First-principles data

HSE06 + spin-orbit coupling predicts that GeHfSe (P4/nmm, tetragonal) has an undoped Seebeck coefficient α at 600 K (scattering rate ∝ DOS) of 27 μV K⁻¹.
r2SCAN+rVV10 gives a TaC (100) (Fm-3m)/YSi2 (001) (I41/amd) stack a work of separation of 1.43 J m-2, a shortest film–substrate distance of 1.90 Å and a ΔΦ (TaC relative to YSi2) of -0.973 eV.
DFT (PBEsol) gives CdSn4Te5 (I4/mmm, tetragonal) a heat of formation of -0.28 eV per atom.
r2SCAN+U+rVV10 gives Cl6In2TlV (P21/c, monoclinic) a V/N of 26.9 Å³/atom.
PET-MAD-S 1.6 (machine-learned potential) gives Nb4GaC2 (R-3m) (-2% uniaxial strain along [11-20]) a V/N of 14.2 Å³/atom.
DFT (r2SCAN) predicts that CuAl deposited on ZnO (000-1) has an interface energy E_int of -2.42 J m-2.
DFT (PBEsol) predicts that Ga3In2P4Sb (Cm, monoclinic) (+1.2% uniaxial strain along [010]) has a calculated E_g^dir of 0.640 eV.
DFT (r2SCAN) gives Bi5O12Ti2(11-1) surface (C2/m, monoclinic) (outermost layer Bi, subsurface 3 O) a surface energy of 0.45 J m-2.
DFT (r2SCAN) gives In2AlN3 (Cmc21) a maximum TSM electromechanical coupling k² of 7.0 %, a largest effective transverse piezoelectric coefficient of a clamped film of 1.08 C/m² and an energy harvesting figure of merit in the optimum orientation of 10.2 GPa.
DFT (PBEsol) predicts that KCuCl2 (R-3m) (+2% biaxial strain in the (0001) plane, other dimensions held) has a total (electronic + ionic) dielectric constant of 3.7.
HSE12s gives AgAlSr (P-62m, hexagonal) a D(E) averaged from about 0.2 eV below to about 0.2 eV above E_F of 0.480 states/eV per atom.
DFT (r2SCAN) gives Ca3Ni8Ga (R3m) (at 5 GPa) a V/N of 13.6 Å³/atom.
DFT (r2SCAN) predicts that L12 Cu3Fe (Pm-3m, cubic) (remark: not the ground state; doubtful) has a wavenumber of the lowest-lying optical phonon at the Brillouin zone centre (negative if imaginary) of 165.4 cm^-1.
r2SCAN+rVV10 predicts that a MgO (100) (Fm-3m)/BiSe2 (100) (C2/m) stack has a work of separation of 0.406 J m-2, a shortest film–substrate distance of 2.61 Å and an interface dipole of -0.796 eV.
HSE06 + spin-orbit coupling gives p-type carriers in CuNbO3 (P21/c, monoclinic) a highest power factor normalised by the relaxation time at 300 K of 15 ×10¹⁰ W/(m K² s), a highest power factor normalised by the relaxation time at 600 K of 23 ×10¹⁰ W/(m K² s) and a highest power factor normalised by the relaxation time at 900 K of 23 ×10¹⁰ W/(m K² s).
DFT (r2SCAN) predicts that Ba2CuF6 (I4/mmm, tetragonal) has an incompressibility of 68 GPa.
DFT (r2SCAN) gives MnAl2Si (P42/mnm) a net magnetic moment μ of 0.00 μB/atom.
DFT (r2SCAN) gives Cd2SSe (P-4m2, tetragonal) (remark: signs depend on the cell's orientation) a second-harmonic generation coefficient d31 of 22.3 pm/V.
DFT (r2SCAN) gives BaGa4 (I4/mmm, tetragonal) a mean Bader charge on barium atoms of 1.22 e and a mean Bader charge on gallium atoms of -0.30 e.
PET-OMAD-S (machine-learned potential) gives LiPRuZr (F-43m, cubic) a wavenumber of the lowest-lying optical phonon at the Brillouin zone centre (negative if imaginary) of 189.8 cm^-1, an isotropic average of the lattice thermal conductivity tensor at 300 K of 4.630 W m-1 K-1 and a directionally averaged lattice thermal conductivity at 300 K without isotope scattering of 4.699 W m-1 K-1.
DFT (r2SCAN) predicts that IrO6RhTa (P42nm, tetragonal) has a net magnetic moment μ of 0.11 μB/atom.
DFT (r2SCAN) predicts that NbSiZr (P4/nmm, tetragonal) has a V/N of 18.2 Å³/atom.
r2SCAN shifted to the HSE06 gap gives BaMgPF (P4/nmm) a calculated offset of the absorption onset above the band gap of 0.68 eV, a direct optical absorption onset E_onset at 10 μm⁻¹ of 3.82 eV, a direct absorption coefficient at 589 nm of 0.00 per μm and a theoretical maximum power conversion efficiency of a 0.5 μm thick solar cell from direct absorption of 3.3 %.
the study of a defect in DD-RSH-CAM (with r2SCAN+rVV10's lattice and size correction) predicts that interstitial H in K2Sn3O7 (P-1) has a DD-RSH-CAM donor level of H_i below the conduction band minimum of 0.39 eV, a defect acceptor level above the VBM (DD-RSH-CAM) of 5.96 eV, a depth of the deepest CTL from the closest band edge (DD-RSH-CAM functional) of 0.39 eV and an E_f(H_i⁺) at the VBM (DD-RSH-CAM, relative to H2 gas) of -4.19 eV.